First-principles data

Task: estimate the DFT-r2SCAN result for SnNi2Sr (Pmma).
Answer: ħω_p 3.43 eV, r.m.s. Fermi speed 3.39 ×10⁵ m/s, electrical resistivity times electron MFP 15.6 ×10⁻¹⁶ Ω m², smallest principal plasma frequency 3.23 eV, ħω_p (max) 3.57 eV and ρλ product along the best axis 13.8 ×10⁻¹⁶ Ω m²

Task: estimate the HISS result for a Bi substitutional on Se (site 1 of 4) in WNbSe2Te2 (Cm) (Bi doping level: 12.5%) (remark: doubtful: the cells may differ in a second way, such as a distortion that only some of them made, so their differences needn't come from the stated change).
Answer: near-Fermi-level density of states (DOS, window half-width ≈ 0.4 eV) 0.257 states/eV per atom

Q: What does DFT-r2SCAN give for GaBiSrO5 (C2/c) (remark: elastically unstable)?
A: The elastic constant C46 is 34.3 GPa.

Task: estimate the DFT-r2SCAN result for La2PdAs2 (P63/mmc) (at 1 GPa).
Answer: volumetric strain -1.141 %